Formula  Space group  Method  Result
Al2MoSe4  #194  r²SCAN+rVV10  unit cell volume (14 atoms) 311.1 Å³
SiC (carborundum)  #115  MS-B86bl  unit cell volume (8 atoms) 84.62 Å³
BeInAlSe4  I-4  DFT (r2SCAN)  unit cell volume 339.7 Å³; number of formula units Z 2
FrYTe2  #194  DFT (r2SCAN)  unit cell volume (8 atoms) 325.2 Å³; volume per atom 40.65 Å³
Sc3Cu3SiGe2  #189  r²SCAN+D3(BJ)  unit cell volume 139.7 Å³; number of formula units Z 1
SrFeIrP2  I-4m2  MACE-MPA-0 (machine-learned potential)  unit cell volume 179.1 Å³; number of formula units Z 2
Ti4MoN4  #87  PET-OMat-S (machine-learned potential)  unit cell volume (18 atoms) 189.4 Å³; volume per atom 10.52 Å³
Pd3Ga  #221  DFT (PBE)  unit cell volume 60.36 Å³; number of atoms in the cell 4
IrNiSi2  #25  DFT (PBEsol)  unit cell volume (Z = 1) 49.62 Å³
ordered Sn0.5Ge0.5Bi2Te4  #8  MACE-MPA-0+D3(BJ) (machine-learned potential)  unit cell volume 912.9 Å³; number of atoms in the cell 28
quartz-type germanium(IV) oxide  -  DFT (LDA)  unit cell volume (Z = 3) 115.0 Å³
ordered Sr0.5Ca1.5PbTe3  #12  r²SCAN+rVV10  unit cell volume 809.5 Å³; number of atoms in the cell 24
La2AlMoO6  #148  DFT (r2SCAN)  unit cell volume (hexagonal axes) 362.7 Å³; number of atoms in the cell 30
Pb2BiSn2PTe4  #8  DFT (r2SCAN)  unit cell volume 643.0 Å³; number of atoms in the cell 20
AgScS2  #152  DFT (r2SCAN)  unit cell volume (Z = 3) 237.2 Å³
La2C2Te  #12  DFT (r2SCAN)  unit cell volume 237.4 Å³; number of atoms in the cell 10